Simulation summary

C16H20O3 in P-1; r2SCAN+rVV10; volume: 8.4 Å³ per atom
AgScS₂ in R-3m, temperature: 600, bands: hse06, carriers: holes, doping: 19; r2SCAN's bands fitted to HSE06's (with spin-orbit coupling); bandgap of the input band structure (HSE06 with SOC): 2.45 eV
1L palladium diselenide in contact with tantalum (110); r2SCAN+rVV10 (remark: the sheet didn't stay whole); unrelaxed work of adhesion: 5.561 J m⁻²; monolayer–substrate separation: 2.038 angstrom; contact work function: 4.987 eV; vacuum-level shift ΔE_vac upon sheet adsorption: 0.309 eV
zincblende aluminium arsenide, O(As)-O(As); r2SCAN meta-GGA; E(d = 5.68 Å) − E(nearest pair) for q = +2 (lowest found): 0.24 eV
CaAlIrO₆ in P-31c; r2SCAN meta-GGA; enthalpy of formation: -1.95 eV atom⁻¹
BaTm2S4 in Pnma; r2SCAN+rVV10; B0: 71 GPa
fcc copper (111) on top of fluorite calcium fluoride (111); r2SCAN+rVV10; shortest interatomic distance across the interface: 2.47 angstrom; interface dipole barrier: 0.899 eV
disodium disilicate (Na₂Si₂O₅) in P2₁/c; r2SCAN meta-GGA; Si 3p orbital occupancy per atom: 0.9; DOS-weighted average of E − E_VBM over occupied Si 3p states: -4.32 eV; O 2p orbital occupancy per atom: 5.2; DOS-weighted average of E − E_VBM over occupied O 2p states: -2.33 eV